With r²SCAN+U, we obtain for CsCr(CO$_{3}$)$_{2}$ [R-3] a m$_{e}$* (∥ ab) of 2.6 m0. With HSE06, we obtain for In on Al's site in amorphous Al2O3 (mean over sites) (remark: this method failed its lab check; a learned potential made the glass; the carrier often lies away from the defect) a (+1/0) thermodynamic transition level above the valence band edge of 0.63 eV and a (+1/0) thermodynamic transition level below the conduction band edge of 4.83 eV.